First-principles data

r2SCAN predicts that intermetallic Nb6Mo5Pt (space group No. 71) has a reflectivity (450 nm) of 57 %, a reflectivity (550 nm) of 62 %, a reflectivity (633 nm) of 68 % and a reflectivity (650 nm) of 68 %.
r2SCAN+rVV10 gives intermetallic Sr6PdPt (space group No. 38) a reflectivity (450 nm) of 41 %, a reflectivity (550 nm) of 56 %, a reflectivity (633 nm) of 63 % and a reflectivity (650 nm) of 63 %.